Calculated properties

- Ca2O4Ta (space group I4/mmm), in the Sr2TaO4 lattice: HSE06 mean density of states in a window of roughly ±0.2 eV centred on EF 0.325 states/eV per atom
- Mg2SeTe (space group P3m1), T/K = 300: r²SCAN+rVV10 wavenumber below which modes carry 50% of the heat in a polycrystal with 100 nm grains 58 cm-1, wavenumber below which modes carry 90% of the heat in a polycrystal with 100 nm grains 101 cm-1
- Lu2Si2O7 (space group P21/c), (010) surface, 5.3 Å film: vdW-DF2 E_vac − E_CBM 3.59 eV
- Bi4SiTe7 (space group P-3m1): rev-vdW-DF2 mean atomic volume 33.0 Å^3/atom
- BaMg2Bi2 (10-11) (P-3m1)/Ca3PN (100) (Pm-3m) junction: r²SCAN+rVV10 W_sep 1.03 J m⁻², shortest film–substrate distance 2.02 Å, interfacial dipole energy 0.78 eV
- Al6NbW2 (space group C222): OFR2 mean atomic volume 15.5 Å^3/atom
- HfIrGa2 (space group Cmcm): r2SCAN unscreened Drude ħω_p 4.41 eV, lowest principal unscreened plasma frequency 3.36 eV, lowest plasmon excitation energy 18.71 eV, localized surface plasmon resonance quality factor −ε1/ε2 at 633 nm 0.05, solar energy absorption of an opaque layer 45 %, luminous transmittance of a 10 nm thick film 26 %
- AlS (space group P63/mmc), on the lattice of GaS: r²SCAN+D3(BJ) wavenumber of the lowest-lying optical phonon at the Brillouin zone centre (negative if imaginary) 29.51 cm-1
- C2H5N3NaO4PS (space group P-1): r²SCAN+rVV10 formation energy from the elements -0.94 eV/atom
- Cs4SeTe (space group P4/mmm): r2SCAN wavenumber of the lowest-lying optical phonon at the Brillouin zone centre (negative if imaginary) 38.23 cm-1
- MgSn2Y3 (space group P4/mmm): PBEsol wavenumber of the lowest-lying optical phonon at the Brillouin zone centre (negative if imaginary) 58.42 cm-1
- Hf2N7TiZr4 (space group Cm), neutral nitrogen-site vacancy (site 6 of 7), 42 atoms per supercell: PBEsol mean density of states in a window of roughly ±0.4 eV centred on EF 0.345 states/eV per atom
- NaP2Ru2 (space group I4/mmm): r2SCAN minimum ruthenium–phosphorus bond distance d_min 2.31 Å, minimum sodium–phosphorus bond distance d_min 3.11 Å
- CN3Nb3Ti (space group P3m1): rSCAN mean density of states in a window of roughly ±0.2 eV centred on EF 0.427 states/eV per atom
- CaH2Mn2NaO12P3 (space group C2/c), (110) face, O termination above O and MnH2O: r²SCAN+U occupied surface-state energy referenced to the valence band top 0.14 eV, unoccupied surface-state position below the conduction band edge 0.31 eV, directionally averaged tensile surface stress 1.6 N/m
- bismuth thiophosphate (space group Ibca), nitrogen replacing sulfur, on the 16f position with (x, y, z) = (0.07, 0.0, 0.66): r²SCAN+rVV10 with HSE06 band edges (-/3+) thermodynamic transition level above the valence band edge 0.74 eV, (-/3+) thermodynamic transition level below the conduction band edge 1.54 eV
- AsO7Sc3 (space group C2221): r2SCAN minimum arsenic–oxygen bond distance d_min 1.78 Å, minimum scandium–oxygen bond distance d_min 2.03 Å
- As3Cd2Ge2P (space group C2): r²SCAN+rVV10 and r²SCAN elastic constant C44 41.8 GPa, elastic constant C55 27.5 GPa, elastic constant C66 45.0 GPa, elastic constant C15 -13.9 GPa, elastic constant C25 1.4 GPa, elastic constant C35 9.2 GPa
- KSmP4O12 (space group C2/c): r2SCAN average on-site IFC (K) 29 N/m, average on-site IFC (Sm) 224 N/m, average on-site IFC (P) 1035 N/m, average on-site IFC (O) 388 N/m
- Cu (100) (Fm-3m)/Cu3VS4 (100) (P-43m) junction: r²SCAN+rVV10 shortest film–substrate distance 2.28 Å, interfacial dipole energy -0.397 eV
- MnU6 (space group I4/mcm): r2SCAN saturation magnetisation μ_0M_s 0.16 T, electron spin polarisation at εF -3 %
- VCoRhGe (space group I-4m2): r2SCAN density of electronic states at εF 0.34 per eV per atom
- Ba5OSSb2 (space group P4/mmm): r²SCAN+rVV10 energy above hull (E_hull) 69 meV/atom, atomisation energy per atom 4.40 eV/atom, mass per unit volume 5.00 g/cm3, spin-orbit-corrected formation energy per atom -1.887 eV/atom
- Cl8KTaTl2 (space group P-1): r²SCAN+rVV10 number of electrons in occupied 3p states per Cl atom 5.4, centre of gravity of the occupied Cl 3p states with respect to the top of the valence band -2.61 eV